Calculated properties

- K$_3$Eu(PO$_4$)$_2$ (space group P2$_1$/m, #11), at 300 K: DFT-r2SCAN κ$_{ph}$ ∥ a 0.91 W/(m·K), lattice thermal conductivity along [010] 1.3 W/(m·K), κ$_{lat}$ (c axis) 1.2 W/(m·K)
- α-Sr2V2O7 (space group P-1), at 300 K: DFT-r2SCAN lattice thermal conductivity κ$_L$ 1.1 W/(m·K), monoisotopic lattice thermal conductivity 1.1 W/(m·K), lattice thermal conductivity κ$_L$ for 100 nm grains 1.0 W/(m·K), lattice contribution to the thermal diffusivity 0.50 mm²/s, heat capacity at constant volume (C$_v$) 2.15 MJ/(m³ K), mode-heat-capacity-weighted average anharmonic linewidth as a percentage of frequency 3.9
- alpha-ZrNBr, at 600 K: r²SCAN+rVV10 κ$_{ph}$ ∥ a 5.8 W/(m·K), lattice thermal conductivity along [010] 4.6 W/(m·K), κ$_{lat}$ (c axis) 0.43 W/(m·K)
- HfGeTe$_4$ (space group Cmc2$_1$, #36), at 600 K: r²SCAN+rVV10 lattice thermal conductivity κ$_L$ 1.6 W/(m·K), monoisotopic lattice thermal conductivity 1.6 W/(m·K), lattice thermal conductivity κ$_L$ for 100 nm grains 1.2 W/(m·K), lattice contribution to the thermal diffusivity 1.2 mm²/s, heat capacity at constant volume (C$_v$) 1.39 MJ/(m³ K), mode-heat-capacity-weighted average anharmonic linewidth as a percentage of frequency 2.9
- ordered Ba$_{0.5}$Sr$_{1.5}$Sn (space group Pmc2$_1$, #26), at 600 K: DFT-r2SCAN lattice thermal conductivity κ$_L$ 0.49 W/(m·K), monoisotopic lattice thermal conductivity 0.49 W/(m·K), lattice thermal conductivity κ$_L$ for 100 nm grains 0.44 W/(m·K), lattice contribution to the thermal diffusivity 0.47 mm²/s, heat capacity at constant volume (C$_v$) 1.03 MJ/(m³ K), mode-heat-capacity-weighted average anharmonic linewidth as a percentage of frequency 4.7
- LiAlAs$_2$O$_7$ (space group C2, #5), at 300 K: DFT-r2SCAN lattice thermal conductivity κ$_L$ 5.1 W/(m·K), monoisotopic lattice thermal conductivity 5.1 W/(m·K), lattice thermal conductivity κ$_L$ for 100 nm grains 3.9 W/(m·K), lattice contribution to the thermal diffusivity 1.9 mm²/s, heat capacity at constant volume (C$_v$) 2.65 MJ/(m³ K), mode-heat-capacity-weighted average anharmonic linewidth as a percentage of frequency 2.7
- ZnSiP (space group C2/m, #12), at 600 K: DFT-r2SCAN κ$_{ph}$ ∥ a 7.5 W/(m·K), lattice thermal conductivity along [010] 8.8 W/(m·K), κ$_{lat}$ (c axis) 1.9 W/(m·K)
- double perovskite La$_2$MnTiO$_6$, at 300 K: r²SCAN+U κ$_{ph}$ ∥ a 3.7 W/(m·K), lattice thermal conductivity along [010] 2.8 W/(m·K), κ$_{lat}$ (c axis) 3.9 W/(m·K)
- MgCoSnO$_4$ (space group Imma, #74), at 300 K: r²SCAN+U lattice thermal conductivity κ$_L$ 22 W/(m·K), monoisotopic lattice thermal conductivity 22 W/(m·K), lattice thermal conductivity κ$_L$ for 100 nm grains 9.1 W/(m·K), lattice contribution to the thermal diffusivity 8.1 mm²/s, heat capacity at constant volume (C$_v$) 2.71 MJ/(m³ K), mode-heat-capacity-weighted average anharmonic linewidth as a percentage of frequency 1.1
- GdO$_2$ (space group C2/m, #12), at 600 K: DFT-r2SCAN lattice thermal conductivity κ$_L$ 5.7 W/(m·K), monoisotopic lattice thermal conductivity 5.7 W/(m·K), lattice thermal conductivity κ$_L$ for 100 nm grains 4.1 W/(m·K), lattice contribution to the thermal diffusivity 1.9 mm²/s, heat capacity at constant volume (C$_v$) 2.90 MJ/(m³ K), mode-heat-capacity-weighted average anharmonic linewidth as a percentage of frequency 4.3
- BaAl$_2$Se$_2$S$_2$ (space group Cccm, #66), at 600 K: r²SCAN+rVV10 lattice thermal conductivity κ$_L$ 1.4 W/(m·K), monoisotopic lattice thermal conductivity 1.4 W/(m·K), lattice thermal conductivity κ$_L$ for 100 nm grains 1.1 W/(m·K), lattice contribution to the thermal diffusivity 0.94 mm²/s, heat capacity at constant volume (C$_v$) 1.49 MJ/(m³ K), mode-heat-capacity-weighted average anharmonic linewidth as a percentage of frequency 3.9
- CdBeSe2 (space group Cm), at 300 K: DFT-r2SCAN κ$_{ph}$ ∥ a 5.6 W/(m·K), lattice thermal conductivity along [010] 7.8 W/(m·K), κ$_{lat}$ (c axis) 6.5 W/(m·K)
- apatite-type Ba$_2$La$_3$Si$_3$O$_{12}$F, at 600 K: DFT-r2SCAN lattice thermal conductivity κ$_L$ 1.5 W/(m·K), monoisotopic lattice thermal conductivity 1.6 W/(m·K), lattice thermal conductivity κ$_L$ for 100 nm grains 1.3 W/(m·K), lattice contribution to the thermal diffusivity 0.62 mm²/s, heat capacity at constant volume (C$_v$) 2.50 MJ/(m³ K), mode-heat-capacity-weighted average anharmonic linewidth as a percentage of frequency 5.4
- yavapaiite-type BaGe(PO4)2 (space group C2/m), at 300 K: DFT-r2SCAN lattice thermal conductivity κ$_L$ 3.5 W/(m·K), monoisotopic lattice thermal conductivity 3.5 W/(m·K), lattice thermal conductivity κ$_L$ for 100 nm grains 2.8 W/(m·K), lattice contribution to the thermal diffusivity 1.7 mm²/s, heat capacity at constant volume (C$_v$) 2.07 MJ/(m³ K), mode-heat-capacity-weighted average anharmonic linewidth as a percentage of frequency 2.3
- RbCrCl$_3$ (space group C2/c, #15), at 300 K: r²SCAN+U+rVV10 κ$_{ph}$ ∥ a 0.49 W/(m·K), lattice thermal conductivity along [010] 0.43 W/(m·K), κ$_{lat}$ (c axis) 0.82 W/(m·K)
- GdCuO2 (space group P63/mmc), at 300 K: DFT-r2SCAN κ$_{ph}$ ∥ a 16 W/(m·K), lattice thermal conductivity along [010] 16 W/(m·K), κ$_{lat}$ (c axis) 18 W/(m·K)
- V4Al23 (space group P63/mmc), at 300 K: DFT-r2SCAN (remark: metallic, and in good metals electrons carry most of the heat; the lattice part leaves out scattering by electrons, so may be too high) κ$_{ph}$ ∥ a 3.9 W/(m·K), lattice thermal conductivity along [010] 3.9 W/(m·K), κ$_{lat}$ (c axis) 3.7 W/(m·K)
- NaSr2AlP3 (space group C2/m), at 300 K: DFT-r2SCAN κ$_{ph}$ ∥ a 1.1 W/(m·K), lattice thermal conductivity along [010] 1.3 W/(m·K), κ$_{lat}$ (c axis) 1.2 W/(m·K)
- BaMg2(AsO4)2 (space group R-3), at 600 K: DFT-r2SCAN lattice thermal conductivity κ$_L$ 1.9 W/(m·K), monoisotopic lattice thermal conductivity 1.9 W/(m·K), lattice thermal conductivity κ$_L$ for 100 nm grains 1.7 W/(m·K), lattice contribution to the thermal diffusivity 0.66 mm²/s, heat capacity at constant volume (C$_v$) 2.89 MJ/(m³ K), mode-heat-capacity-weighted average anharmonic linewidth as a percentage of frequency 4.9
- ZrSn$_2$O$_6$ (space group P-31m, #162), at 300 K: DFT-r2SCAN lattice thermal conductivity κ$_L$ 17 W/(m·K), monoisotopic lattice thermal conductivity 17 W/(m·K), lattice thermal conductivity κ$_L$ for 100 nm grains 9.5 W/(m·K), lattice contribution to the thermal diffusivity 6.6 mm²/s, heat capacity at constant volume (C$_v$) 2.57 MJ/(m³ K), mode-heat-capacity-weighted average anharmonic linewidth as a percentage of frequency 1.1
- LaSeCl (space group Pnma), at 600 K: r²SCAN+rVV10 lattice thermal conductivity κ$_L$ 1.3 W/(m·K), monoisotopic lattice thermal conductivity 1.3 W/(m·K), lattice thermal conductivity κ$_L$ for 100 nm grains 1.1 W/(m·K), lattice contribution to the thermal diffusivity 0.79 mm²/s, heat capacity at constant volume (C$_v$) 1.63 MJ/(m³ K), mode-heat-capacity-weighted average anharmonic linewidth as a percentage of frequency 3.5
- BaSrAuN (space group Cmcm), at 300 K: r²SCAN+rVV10 lattice thermal conductivity κ$_L$ 1.1 W/(m·K), monoisotopic lattice thermal conductivity 1.1 W/(m·K), lattice thermal conductivity κ$_L$ for 100 nm grains 0.93 W/(m·K), lattice contribution to the thermal diffusivity 0.67 mm²/s, heat capacity at constant volume (C$_v$) 1.57 MJ/(m³ K), mode-heat-capacity-weighted average anharmonic linewidth as a percentage of frequency 5.2
- AlPSe4 (space group I222), at 300 K: r²SCAN+rVV10 lattice thermal conductivity κ$_L$ 3.2 W/(m·K), monoisotopic lattice thermal conductivity 3.3 W/(m·K), lattice thermal conductivity κ$_L$ for 100 nm grains 2.6 W/(m·K), lattice contribution to the thermal diffusivity 2.4 mm²/s, heat capacity at constant volume (C$_v$) 1.33 MJ/(m³ K), mode-heat-capacity-weighted average anharmonic linewidth as a percentage of frequency 2.2
- RbLuBeF$_6$ (space group P2$_1$/m, #11), at 600 K: DFT-r2SCAN κ$_{ph}$ ∥ a 1.2 W/(m·K), lattice thermal conductivity along [010] 1.6 W/(m·K), κ$_{lat}$ (c axis) 1.2 W/(m·K)